Computed values

Au5Zn8 with 3 of 10 Au atoms replaced by Ni; r²SCAN; volume change on forming from the elements: -2.06 %; heat of formation: -0.204 eV/atom; energy above competing phases: 0.0047 eV/atom
Au3Zn with Ga on 2 of 8 Zn sites; r²SCAN; volume change on forming from the elements: -1.90 %; heat of formation: -0.129 eV/atom; energy above competing phases: 0.011 eV/atom
crystalline PdSb; r²SCAN; volume change on forming from the elements: -11.3 %; heat of formation: -84.2 kJ/mol; energy above competing phases: -6.6 kJ/mol; Young's modulus: 92.5 GPa; bulk modulus: 115 GPa; shear modulus: 34 GPa
crystalline Fe3Ga; r²SCAN; volume change on forming from the elements: -11.4 %; heat of formation: -48.8 kJ/mol; energy above competing phases: -28.8 kJ/mol; Young's modulus: 162 GPa; bulk modulus: 173 GPa; shear modulus: 60 GPa
crystalline CoGa3; r²SCAN; volume change on forming from the elements: -10.4 %; heat of formation: -75.2 kJ/mol; energy above competing phases: -39.6 kJ/mol; Young's modulus: 178 GPa; bulk modulus: 114 GPa; shear modulus: 72 GPa
FeSn2 alloyed with Ag at 4 of 8 Fe positions and Sb at 8 of 16 Sn positions; r²SCAN (remark: it fails the test of stability); volume change on forming from the elements: -8.98 %; heat of formation: 0.122 eV/atom; energy above competing phases: 0.15 eV/atom
crystalline CuAl; r²SCAN; volume change on forming from the elements: 0.0821 %; heat of formation: -46.0 kJ/mol; energy above competing phases: -6.4 kJ/mol
Ni3Ga7 with 6 of 14 Ga atoms replaced by Sn; r²SCAN (remark: it fails the test of stability); volume change on forming from the elements: -11.6 %; heat of formation: -0.174 eV/atom; energy above competing phases: 0.13 eV/atom